{"compound": "Ba4SI3", "space_group": "R-3m", "method": "a learned potential, harmonic, on a structure that the potential relaxed and DFT didn't", "edge ratio ν_high/ν_low of the lowest-lying vibrational band gap predicted by an ML potential (1 for a gapless spectrum)": 1.54, "MLIP zero-point energy E_ZPE [meV atom⁻¹]": 17.4, "vibrational entropy at 298 K from a machine-learning potential [J/(mol K)]": 387.2}
{"compound": "ErNi2ScO5", "space_group": "P-1", "method": "PET-OMat, harmonic, on a structure that the potential relaxed and DFT didn't", "edge ratio ν_high/ν_low of the lowest-lying vibrational band gap predicted by an ML potential (1 for a gapless spectrum)": 1, "MLIP zero-point energy E_ZPE [meV atom⁻¹]": 58.6, "vibrational entropy at 298 K from a machine-learning potential [J/(mol K)]": 185.4}
{"compound": "Ba2LaAuO6", "space_group": "R-3", "system": "element: Au", "method": "a learned potential, harmonic, on a structure that the potential relaxed and DFT didn't", "edge ratio ν_high/ν_low of the lowest-lying vibrational band gap predicted by an ML potential (1 for a gapless spectrum)": 1.24, "MLIP zero-point energy E_ZPE [meV atom⁻¹]": 54.1, "vibrational entropy at 298 K from a machine-learning potential [J/(mol K)]": 265, "gold phonon band centre from a machine-learned interatomic potential [cm⁻¹]": 213}
{"compound": "Ag2HfGeO5", "space_group": "P21/c", "method": "PET-MAD, harmonic, on a structure that the potential relaxed and DFT didn't", "edge ratio ν_high/ν_low of the lowest-lying vibrational band gap predicted by an ML potential (1 for a gapless spectrum)": 1.27, "MLIP zero-point energy E_ZPE [meV atom⁻¹]": 55.5, "vibrational entropy at 298 K from a machine-learning potential [J/(mol K)]": 249.3}
{"compound": "YVCo3", "space_group": "Pmmn", "method": "PET-OMat, harmonic, on a structure that the potential relaxed and DFT didn't", "edge ratio ν_high/ν_low of the lowest-lying vibrational band gap predicted by an ML potential (1 for a gapless spectrum)": 1, "MLIP zero-point energy E_ZPE [meV atom⁻¹]": 31.6, "vibrational entropy at 298 K from a machine-learning potential [J/(mol K)]": 162.5}
{"compound": "(H3O)4HfRuF12", "space_group": "P-1", "method": "a learned potential, harmonic, on a structure that the potential relaxed and DFT didn't", "edge ratio ν_high/ν_low of the lowest-lying vibrational band gap predicted by an ML potential (1 for a gapless spectrum)": 1.04, "MLIP zero-point energy E_ZPE [meV atom⁻¹]": 162.2, "vibrational entropy at 298 K from a machine-learning potential [J/(mol K)]": 516}
{"compound": "ScAl4Bi4", "space_group": "P21/m", "method": "a learned potential, harmonic, on a structure that the potential relaxed and DFT didn't", "edge ratio ν_high/ν_low of the lowest-lying vibrational band gap predicted by an ML potential (1 for a gapless spectrum)": 1, "MLIP zero-point energy E_ZPE [meV atom⁻¹]": 29.4, "vibrational entropy at 298 K from a machine-learning potential [J/(mol K)]": 351.9}
{"compound": "CuNb7S16", "space_group": "P2/c", "method": "a learned potential, harmonic, on a structure that the potential relaxed and DFT didn't", "edge ratio ν_high/ν_low of the lowest-lying vibrational band gap predicted by an ML potential (1 for a gapless spectrum)": 1.03, "MLIP zero-point energy E_ZPE [meV atom⁻¹]": 46.1, "vibrational entropy at 298 K from a machine-learning potential [J/(mol K)]": 607}
{"compound": "SrTi3Ag5", "space_group": "Cmcm", "method": "PET-MAD, harmonic, on a structure that the potential relaxed and DFT didn't", "edge ratio ν_high/ν_low of the lowest-lying vibrational band gap predicted by an ML potential (1 for a gapless spectrum)": 1, "MLIP zero-point energy E_ZPE [meV atom⁻¹]": 25.3, "vibrational entropy at 298 K from a machine-learning potential [J/(mol K)]": 354.6}
{"compound": "Sc2IrO5", "space_group": "C2/c", "method": "PET-OMat, harmonic, on a structure that the potential relaxed and DFT didn't", "edge ratio ν_high/ν_low of the lowest-lying vibrational band gap predicted by an ML potential (1 for a gapless spectrum)": 1, "MLIP zero-point energy E_ZPE [meV atom⁻¹]": 64.8, "vibrational entropy at 298 K from a machine-learning potential [J/(mol K)]": 151.2}
{"compound": "Y2Ge", "space_group": "Cmcm", "method": "a learned potential, harmonic, on a structure that the potential relaxed and DFT didn't", "edge ratio ν_high/ν_low of the lowest-lying vibrational band gap predicted by an ML potential (1 for a gapless spectrum)": 1, "MLIP zero-point energy E_ZPE [meV atom⁻¹]": 24.8, "vibrational entropy at 298 K from a machine-learning potential [J/(mol K)]": 115.5}
{"compound": "KH2S3", "space_group": "P1", "method": "a learned potential, harmonic, on a structure that the potential relaxed and DFT didn't", "edge ratio ν_high/ν_low of the lowest-lying vibrational band gap predicted by an ML potential (1 for a gapless spectrum)": 1.05, "MLIP zero-point energy E_ZPE [meV atom⁻¹]": 96.3, "vibrational entropy at 298 K from a machine-learning potential [J/(mol K)]": 177.6}